Within r²SCAN, CuCo6La12 (space group Im-3) is found to have an average volume per atom of 27.2 Å³/atom.

In experiments on MoCdTeO6 (P-421m), the band gap is 3.59 eV (tetragonal). Within r²SCAN with spin–orbit coupling, MoCdTeO6 (space group P-421m) is found to have a r²SCAN energy gap with spin-orbit interaction of 3.44 eV.

InAu2Tm2 (space group P4/mbm) was studied in r²SCAN, where its C_abs/V of a small sphere in water (400–700 nm) equals 21 μm²/μm³ and its C_abs/V of a small sphere in water (700–1350 nm) equals 4.2 μm²/μm³.

Within r²SCAN+rVV10, C14H14N8NiO2 (space group P21/c) is found to have an unsigned quadrupole coupling constant (QCC) of O of 11.4 MHz and a highest ν_NQR(O) of 3.35 MHz.

TaSi2(10-10) (P6422) grown on RuSb2(010) (Pnnm) was studied in r²SCAN+rVV10 (remark: this method failed a lab check: work of separation), where its W_sep equals 2.03 J/m2.

Within r²SCAN, Sc2Se2S (space group C2/m) is found to have a shear modulus of 38.5 GPa, a tensile modulus of 93.6 GPa, a Poisson coefficient of 0.22, a crystallographic density D_x of 4.01 g/cm^3, a bulk modulus of elasticity of 54.8 GPa and an A_U of 0.12.

Mg3Be4Se2Te5 (space group R3m) was studied in GGA-PBEsol, where its softest optical mode frequency at q = 0 (negative if unstable) equals 20.40 cm^-1.

Within r²SCAN, Au3AsS3 (space group R3c) is found to have an average volume per atom of 22.2 Å³/atom.

Within PBE0, a pair made of a substitutional W impurity at the Hf site and a substitutional Mg impurity at the Hf site in monoclinic HfO2 (space group P21/c) is found to have an E_b for (Mg_Hf–W_Hf)^0 from Mg_Hf^2- + W_Hf^2+ (positive means attraction) of 1.20 eV, an E_b for (Mg_Hf–W_Hf)^- from Mg_Hf^2- + W_Hf^+ (positive means attraction) of 0.69 eV, an E_b for (Mg_Hf–W_Hf)^2- from Mg_Hf^2- + W_Hf^0 (positive means attraction) of 0.15 eV and an E_b for (Mg_Hf–W_Hf)^3- from Mg_Hf^2- + W_Hf^- (positive means attraction) of -0.29 eV.

Within r²SCAN's bands fitted to HSE06's (with spin-orbit coupling), SnSr3I2 (space group C2/c) is found to have an E_g of the adopted band structure in HSE06 with spin-orbit interaction of 0.67 eV.

Within HSE06, a pair made of a vacant Y site and a substitutional N impurity at the O site in cubic Y2O3 (space group Ia-3) (remark: N_O–v_Y(-4) may not be converged) is found to have an E_b for E_F at the CBM (positive means attraction) of -1.55 eV.

HoSmBr3 (space group C2/m) was studied in r²SCAN+rVV10 shifted to the HSE06 gap (remark: 4f levels left out), where its computed absorption onset energy minus bandgap equals 0.21 eV, its photon energy at which the direct absorption coefficient reaches 10 μm⁻¹ equals 1.43 eV, its direct contribution to the absorption coefficient at 589 nm equals 22 per μm and its maximum theoretical PV efficiency for a 0.5-micrometer-thick absorber (direct absorption only) equals 26.8 %.

TiHfCSb (space group P-6m2) was studied in r²SCAN, where its imaginary part of the interband dielectric function at 3 eV equals 10 and its imaginary part of the interband dielectric function at 5 eV equals 12.

Within r²SCAN, Zn4AgBa2Si3 (space group P-4m2) is found to have a mean net atomic charge of Ba from Bader analysis of 1.22 e, a mean net atomic charge of Ag from Bader analysis of -0.36 e, a mean net atomic charge of Zn from Bader analysis of 0.05 e and a mean net atomic charge of Si from Bader analysis of -0.76 e.

IrC2 (space group Immm) was studied in r²SCAN, where its crystallographic density D_x equals 11.88 g/cm^3, its mean distance to the closest neighbouring atom equals 1.579 angstrom, its cell length a equals 2.758 angstrom, its unit-cell parameter b equals 4.426 angstrom, its unit cell dimension c equals 4.954 angstrom and its average distance from the C site to its 7 nearest neighbors equals 2.303 angstrom.

HfLa3Se6 (space group Pnnm) was studied in r²SCAN+rVV10, where its formation energy from the elements equals -2.15 eV atom⁻¹.